Simulation summary

1. S7O (space group P21): r2SCAN+D4 volume 23.3 Å³ per atom
2. layer of Pd<sub>3</sub>In on the (111) face of rhodium (strain +1.5%, temperature 170 °C): RPBE energy of the most favorable exchange with the second layer 0.62 eV
3. orthorhombic CdCs<sub>2</sub>Ge<sub>4</sub> (space group Imm2, #44), gap: own, wavelength: 1550, thickness: 500: r2SCAN+rVV10 calculated optical absorption edge minus bandgap 0.51 eV, calculated Kane energy at the minimum direct band gap 0.00 eV, spread of the absorption onset energy E<sub>onset</sub> between polarisations 0.10 eV, linear absorption coefficient at a wavelength of 1550 nm 0.00 per μm, maximum theoretical power conversion efficiency (PCE) of a solar absorber layer 500 nm thick 18.2 %, real refractive index (1550 nm) 2.90
4. orthorhombic In<sub>2</sub>LuO<sub>6</sub>Y (space group Imm2, #44): DFT-LDA average electron effective mass 0.36 mₑ
5. (100)-oriented alpha-PtTi surface, 13.7 Å film: DFT-LDA (remark: doubtful: it includes the strain energy of another functional's geometry) surface energy per unit area 2.21 J/m^2
6. (100)-oriented monoclinic B<sub>2</sub>Ba<sub>2</sub>CaO<sub>6</sub> surface (space group C2/m, #12), 8.4 Å film: HSE06@PBE calculated E<sub>g</sub>^dir 4.457 eV
7. tetragonal As<sub>2</sub>SrZn<sub>2</sub> (space group I4/mmm, #139): HSE06 hybrid DFT calculated band gap 0.72 eV
8. B3 AlP, at 8 GPa: PBEsol+D3 hole conductivity effective mass (directional harmonic mean) 0.362 mₑ
9. monoclinic CdK<sub>2</sub>S<sub>4</sub>Sn (space group Pc, #7): r2SCAN meta-GGA E<sub>form</sub> -1.02 eV/atom
10. orthorhombic AgBiCl<sub>2</sub>S (space group Cmcm, #63): HSE06 hybrid DFT calculated band gap 2.01 eV
11. tetragonal C<sub>2</sub>TaZr (space group P4/mmm, #123), 1 + 1 superlattice: GGA-PBEsol volume 11.7 Å³ per atom
12. orthorhombic Ba<sub>2</sub>KNPo (space group Cmcm, #63): r2SCAN+rVV10 E<sub>form</sub> -1.04 eV/atom
13. rhombohedral Be<sub>3</sub>Cu<sub>2</sub>Ni<sub>7</sub>Si<sub>2</sub> (space group R-3m, #166): GGA-PBEsol resistivity ρ at 300 K 16.5 μΩ·cm
14. cubic NbO<sub>6</sub>Pb<sub>2</sub>Zr (space group Fm-3m, #225): MACE-MPA-0 (machine-learned potential) polycrystalline shear modulus in the Voigt-Reuss-Hill approximation 44.53 GPa, E<sub>Hill</sub> 122.1 GPa, highest phonon frequency at q = 0 for the cell used in the calculation 672.5 cm^-1, Poisson's ratio ν<sub>H</sub> in the Hill approximation 0.371, longitudinal wave velocity of the polycrystalline aggregate 5.192 km/s, polycrystalline transverse sound velocity 2.353 km/s
15. orthorhombic F<sub>3</sub>H<sub>5</sub>Mg<sub>4</sub> (space group Imm2, #44): GGA-PBE average electron effective mass 0.53 mₑ
16. InTe, two-dimensional structure, two layers, turned 180°, Te over Te: r2SCAN+D3(BJ) interlayer binding energy E<sub>b</sub> of the two sheets 0.137 J/m^2
17. rhombohedral IrLi<sub>2</sub>Pd (space group R-3m, #166): r2SCAN meta-GGA mass density 9.71 g/cm^3, energy relative to competing phases 28 meV per atom, E<sub>coh</sub> 3.91 eV/atom, density of states at the Fermi energy 0.53 per eV per atom
18. Y2MgSe4 (space group Fd-3m): r2SCAN+rVV10 mass density 4.42 g/cm^3, E<sub>coh</sub> 5.02 eV/atom
19. cubic BiTl (space group Pm-3m, #221): r2SCAN, from the optical spectrum intraband plasma frequency 8.36 eV
20. orthorhombic K<sub>2</sub>Pd<sub>3</sub>Se<sub>4</sub> (space group Fmmm, #69): r2SCAN meta-GGA volume 25.9 Å³ per atom
21. orthorhombic B<sub>2</sub>PuRu (space group Pnma, #62): GGA-PBE E<sub>form</sub> -0.45 eV/atom
22. Cu2BeSiSe4 (space group I-4): r2SCAN meta-GGA Debye-averaged speed of sound 3.04 km/s, maximum sound velocity over all directions 5.34 km/s, lowest elastic wave velocity along any direction 2.20 km/s, polycrystalline acoustic impedance 25.4 MRayl, κ<sub>min</sub> (Cahill, 300 K) 0.74 W m⁻¹ K⁻¹
23. triclinic Hg<sub>3</sub>I<sub>4</sub>Te (space group P1, #1): r2SCAN meta-GGA mass density 6.23 g/cm^3, energy relative to competing phases 9 meV per atom, E<sub>coh</sub> 1.42 eV/atom [lab value: Hg3I4Te (cubic, F-43m): density 7.03 g/cm³ (experimental; cell contents Hg2.48Te0.8I3.20)]
24. CsMo2F7 (space group P4/mmm): r2SCAN meta-GGA net magnetic moment μ 0.00 μB/atom